First-principles data

Task: estimate the r2SCAN result for AlGa2Mg (Pnma).
Answer: mean atoms-in-molecules (AIM) basin volume for Mg 6.9 Å³, mean atoms-in-molecules (AIM) basin volume for Ga 24.8 Å³ and mean atoms-in-molecules (AIM) basin volume for Al 15.6 Å³

Task: estimate the r2SCAN result for Sc5Ga2Te2 (Cmce).
Answer: Sc 3d orbital occupancy per atom 1.9, barycentre of the filled part of the Sc 3d band referenced to the Fermi energy -1.90 eV, Ga 4s orbital occupancy per atom 1.2, barycentre of the filled part of the Ga 4s band referenced to the Fermi energy -6.62 eV, Ga 4p orbital occupancy per atom 2.8 and barycentre of the filled part of the Ga 4p band referenced to the Fermi energy -2.08 eV

Q: What does r2SCAN+rVV10 and r2SCAN give for GaRbS2 (C2/c)?
A: The electron Fröhlich coupling constant is 1.73, the conduction-band polaron binding energy is 43 meV, the effective mass of the electron polaron is 0.43 mₑ, the hole Fröhlich coupling constant is 4.13, the polaron binding energy for holes is 108 meV and the effective LO phonon energy ħω_LO is 24 meV.

Task: estimate the HSE06+BSE result for C10H22 (P-1).
Answer: lowest direct exciton binding energy 1.729 eV, photon energy of the first optically allowed exciton resonance 6.883 eV and refractive index n at 589 nm with electron-hole interaction 1.691